First-principles data

At the r²SCAN level, GaAuBa3 [Fmmm] shows an absorption of a small sphere in water (400 to 700 nm) of 31 μm²/μm³ and an absorption of a small sphere in water (700 to 1350 nm) of 8.2 μm²/μm³.

At the r²SCAN level, PuTb6O12 [R-3] shows an energy of formation of -3.69 eV per atom.

According to HSE06, on the structure from r²SCAN+rVV10, of the electrons alone, at long wavelengths, Ti2CaO5 [Pbam] has a birefringence in HSE06 of 0.219 and a refractive index in HSE06 of 2.106.

At the PBEsol level, CdBeSe2 [Cm] (at 1.5 GPa) shows a lowest optical phonon at the zone centre (negative if imaginary) of 35.79 cm⁻¹, a mean electronic relative permittivity of 7.028 and a long-wavelength refractive index (mean over directions) of 2.651.

According to HSE06, Ca on Ga's site in wurtzite GaN [P63mc] has a transition level above valence band (+1/0) of 0.03 eV, a transition level below conduction band (+1/0) of 3.17 eV, a transition level above valence band (0/-1) of 0.49 eV and a transition level below conduction band (0/-1) of 2.71 eV. In experiments on GaN (P63mc), the defect level above the valence band is 169 meV (for Ca, acceptor).

At the HSE06 level, Li on Sr's site in SrZn2O3 [Immm] (remark: further charges may be stable) shows a transition level above valence band (0/-1) of 0.04 eV and a transition level below conduction band (0/-1) of 2.95 eV.

According to BEEF-vdW, RuLi4O4 [I4/m] has a volume of 10.5 Å³ per atom.

According to r²SCAN+SOC, Mn2MgTe4 [Fd-3m] has an orbital moments (spins along a, Mg) of 0.002 μB, an orbital moments (spins along a, Mn) of 0.035 μB and an orbital moments (spins along a, Te) of 0.023 μB.

According to HSE06+SOC, hole carriers in Ag2GeO3 (silver metagermanate) [P212121] has a Seebeck coefficient at 900 K (doping 1e+18 per cm³) of 718 μV/K, a Seebeck coefficient at 900 K (doping 1e+19 per cm³) of 549 μV/K, a Seebeck coefficient at 900 K (doping 1e+20 per cm³) of 352 μV/K and a Seebeck coefficient at 900 K (doping 1e+21 per cm³) of 168 μV/K.

At the r²SCAN level, Ca2Te3O8 [P-1] shows an electron mass (at 10° from [101]) of 0.85 m_e, an electron mass (at 17° from [10−1]) of 3.6 m_e and an electron mass (at 5° from the normal to the ac plane) of 10 m_e.

At the r²SCAN with HSE06 band edges level, Al_Mg in BaMg(CO3)2 (barium magnesium carbonate) [R-3] (in the growth that favours it most) (remark: further charges may be stable) shows a formation energy with Fermi level in mid gap of 0.50 eV.

According to r²SCAN, Zn11MgY [C2/m] has a reflectance (450 nm) of 71 %, a reflectance (550 nm) of 70 %, a reflectance (633 nm) of 67 % and a reflectance (650 nm) of 66 %.

At the r²SCAN+rVV10 with HSE06 band edges level, a WSe2/SnSe van der Waals heterostructure shows an electron barrier from the lower sheet into the upper of -0.346 eV.

According to r²SCAN+rVV10, Rb2KCd2Cl7 [I4/mmm] has a mean electron mass of 0.47 electron masses.

According to v2-sregTM, Cd_Al in AlMo2Nb2C3 [P63/mmc] (25% Cd) has a density of states within about 0.4 eV of the Fermi level of 0.434 states/eV per atom.

According to B1WC, ZnHg2CdTe4 [P-4m2] (+2% biaxial strain in the (110) plane, other dimensions held) has a calculated band gap of 0.50 eV.

At the r²SCAN+U+rVV10 shifted to the HSE06 gap level, Tl2MnCl4 [P21/m] shows an onset of direct absorption at 1 per μm of 4.54 eV, a calculated onset above band gap of 0.20 eV, an onset of direct absorption at 10 per μm of 4.89 eV, a direct absorption at 589 nm of 0.00 per μm and an efficiency of an ideal solar cell 0.5 μm thick by direct absorption of 0.0 %.

According to r²SCAN, Ru4Zr3Ge4 [Immm] has a density of states within about 0.4 eV of the Fermi level of 0.634 states/eV per atom.

According to r²SCAN, Sc6Ge2P3Se [C2/m] has a wavelength (dip in reflectance) of 560 nm and a reflectance (dip in reflectance) of 38 %.

At the r²SCAN+U level, NpSr2KO5 [Immm] shows a mean Bader charge (K) of 0.86 e, a mean Bader charge (Sr) of 1.59 e, a mean Bader charge (Np) of 2.62 e and a mean Bader charge (O) of -1.33 e.

At the r²SCAN+rVV10 level, R-3m Bi2Se3(0001) on R-3m Bi2Te2Se(0001) shows a work of separation of 0.31 J/m² and a shortest distance across of 3.72 Å.

At the r²SCAN level, AlMgON [Pca21] shows a rms displacement at 298 K (O, a) of 0.070 Å, a rms displacement at 298 K (O, b) of 0.064 Å, a rms displacement at 298 K (O, c) of 0.075 Å, a rms displacement at 298 K (N, a) of 0.062 Å, a rms displacement at 298 K (N, b) of 0.068 Å and a rms displacement at 298 K (N, c) of 0.062 Å.

According to r²SCAN, Fe6CoPt2Ni [P4mm] has a net moment of 2.08 μB per atom.

According to PBE0, CaTiO3 [R-3] has a calculated band gap of 6.26 eV. As measured, CaTiO3 (perovskite, Pnma) has a band gap of 3.5 eV (approximate).

At the r²SCAN level, Ni5Ti [Cmmm] shows a magnetisation of 0.23 T and a spin polarisation at Fermi level of -56 %.

At the r²SCAN+rVV10 level, non-crystalline In16Ge25Sb11Se48 (at.%) (remark: a learned potential made the glass; its conductivities tend to be high) shows a Cahill-Pohl minimum thermal conductivity at 300 K of 0.35 W/(m K), a Cahill-Pohl minimum thermal conductivity at high temperature of 0.36 W/(m K), a longitudinal speed of sound of 2.81 km/s and a transverse speed of sound of 1.51 km/s.

At the r²SCAN level, Sn4Si [P3] shows a density of 5.23 g/cm³ and a states at Fermi level of 0.15 per eV per atom.

According to r²SCAN, AgLaO3 [Pbcm] has a hole Frohlich coupling of 2.86, a hole polaron binding of 137 meV and a hole polaron mass of 4.3 m_e.

According to PBEsol, Ga3Ag4MgSr2 [P-4m2] has a density of states within about 0.4 eV of the Fermi level of 0.506 states/eV per atom.

According to r²SCAN+SOC, holes in Sr3Lu4O9 [R32] (remark: The holes are so heavy that they may hop rather than move in bands, which the calculation assumes) has a Seebeck coefficient at 300 K (doping 1e+18 per cm³) of 706 μV/K, a Seebeck coefficient at 300 K (doping 1e+19 per cm³) of 509 μV/K, a Seebeck coefficient at 300 K (doping 1e+20 per cm³) of 315 μV/K and a Seebeck coefficient at 300 K (doping 1e+21 per cm³) of 143 μV/K.

At the r²SCAN level, Mo3AlN5 [P-1] shows an energy of formation of -0.76 eV per atom.

According to r²SCAN, Ni5HfB2 [Immm] has a unscreened plasma energy of free electrons of 4.14 eV, a least unscreened plasma energy over polarisations of 3.17 eV, a lowest plasmon of 20.15 eV, a plasmonic quality −ε1/ε2 at 633 nm of 0.31, a sunlight absorbed by an opaque piece of 35 % and a daylight through a 10 nm film of 19 %.